rock-salt GeS (space group Fm-3m) by LDA => conventional cell volume (8 atoms) 147.8 Å³, volume per atom 18.47 Å³
Y$_{3}$CuS$_{6}$ (yttrium copper sulfide) (space group P$\bar{1}$) by MACE-MPA-0 (machine-learned potential) => conventional cell volume 225.4 Å³, number of formula units Z 1, volume per atom 22.54 Å³
TiTa$_{2}$Ge$_{6}$ (titanium tantalum germanide) (space group C222) by BEEF-vdW => conventional cell volume (Z = 2) 293.1 Å³
MnPt5Zn4 (space group P4/mmm) by HSE06 => conventional cell volume (10 atoms) 144.8 Å³
Al(OH)$_{2}$Cl·2H$_{2}$O (space group C2/c) by r2SCAN+rVV10 => conventional cell volume 484.8 Å³, number of formula units Z 4
MnFeNi6 (space group P4/mmm) by PBE => conventional cell volume 89.99 Å³, number of atoms in the cell 8
HgInSI (space group P3m1) by r2SCAN+rVV10 => conventional cell volume 122.7 Å³, number of formula units Z 1
Si$_{2}$GeSn (space group Fmm2) by r2SCAN => conventional cell volume (16 atoms) 406.3 Å³, volume per atom 25.39 Å³
Li$_{2}$PaNpS$_{4}$ (lithium protactinium neptunium sulfide) (space group P2/m) by r2SCAN => conventional cell volume (Z = 1) 168.2 Å³
NaBrCl$_{2}$ (space group P6$_{3}$/mmc) by PBEsol => conventional cell volume 240.1 Å³, number of formula units Z 2
BaCoSO (space group Cmcm) by PBE => conventional cell volume (Z = 4) 309.5 Å³, volume per atom 19.34 Å³
PrAg2Si2 (space group I4/mmm) by r2SCAN => conventional cell volume 193.2 Å³, number of formula units Z 2
LiAlF$_{4}$ (lithium aluminum fluoride) (space group P3$_{1}$21) by r2SCAN+rVV10 => conventional cell volume 246.4 Å³, number of atoms in the cell 18, volume per atom 13.69 Å³
Re$_{2}$VSe$_{5}$Te (space group Cm) by rev-vdW-DF2 => conventional cell volume (Z = 2) 380.3 Å³, volume per atom 21.13 Å³
NdAu2Al2 (space group P4/nmm) by r2SCAN => conventional cell volume (10 atoms) 201.4 Å³
Sc$_{3}$AgS (scandium silver sulfide) (space group Pnma) by r2SCAN => conventional cell volume 410.8 Å³, number of atoms in the cell 20